First-principles data

* ordered Mg₀.₁₂₅Zn₀.₈₇₅Se (F4̄3m): r2SCAN meta-GGA highest mode slope 7.5 cm-1/GPa, highest mode Gruneisen parameter 1.51, least Gruneisen parameter of modes from 50 cm-1 -1.5, bulk modulus 63 GPa